Computed values

[r2SCAN] intermetallic Mg3Rh2Cu (space group Cmmm): bulk modulus = 111 GPa
[r2SCAN shifted to the HSE06 gap] Cu2MgO4 (space group Pbcm): computed onset above band gap = 0.18 eV, onset of direct absorption at 10 per μm = 2.39 eV, direct absorption at 589 nm = 0.93 per μm, efficiency of an ideal solar cell 0.5 μm thick by direct absorption = 18.6 %
[r2SCAN] ZnPtTeO6 (space group P42nm): energy of formation = -1.05 eV/atom
[r2SCAN with spin–orbit coupling] hafnium zirconium selenide (Hf2ZrSe6) (space group C2/m) (remark: The undoped crystal's own electrons and holes change the coefficient by 10 μV/K or more up to 10¹⁸ per cm³ at 600 K and up to 10¹⁹ at 900 K, and the second set's often at heavier doping and lower temperature too. Those values hang on the gap, and on giving electrons and holes the same relaxation time. r2SCAN usually makes a gap too narrow. HSE06 gives these bands a gap of 0.77 eV): undoped Seebeck coefficient (third, 300 K) = -561 μV/K, undoped Seebeck coefficient (third, 600 K) = -174 μV/K, undoped Seebeck coefficient (third, 900 K) = -36 μV/K
[r2SCAN] magnesium zirconium tin oxide (Mg2ZrSnO6) (space group R3) (remark: signs depend on the cell's orientation): second-harmonic coefficient (d33) = -4.51 pm/V, second-harmonic coefficient (d22) = 1.71 pm/V, second-harmonic coefficient (d11) = -0.77 pm/V, second-harmonic coefficient (d31) = 0.75 pm/V
[PBEsol] Fe4CoGa (space group Cm): energy of formation = -0.09 eV/atom
[r2SCAN] Li5SiN3 (space group C2/c): mean electron mass = 0.45 m_e
[r2SCAN with spin–orbit coupling] intermetallic Nb3MnFe8 (space group R3m): magnetic anisotropy constant = 0.19 MJ/m³, magnetic anisotropy energy = 0.022 meV per magnetic atom, magnetic anisotropy field = 0.33 T, magnetic hardness parameter = 0.34, bound on the energy product = 299 kJ/m³, spin magnetisation = 1.46 T
[PBEsol] lead hafnium selenide (PbHfSe3) (space group Pm-3m): computed band gap = 0.00 eV
[PBEsol] LaYS2 (space group R-3m) (remark: without LO-TO splitting): top optical phonon = 286 cm-1
[r2SCAN] intermetallic HfTiRu (space group Imma): resistivity times mean free path along worst axis = 18.5 ×10⁻¹⁶ Ω m²
[r2SCAN+rVV10] MgAl2Se2S2 (space group R-3m): field gradient Vzz (Mg) = 0.073 ×10²¹ V/m², field gradient's asymmetry (Mg) = 0.00, quadrupole coupling size (Mg) = 0.350 MHz, highest NQR line (Mg) = 0.105 MHz, field gradient Vzz (Al) = -2.83 ×10²¹ V/m², field gradient's asymmetry (Al) = 0.00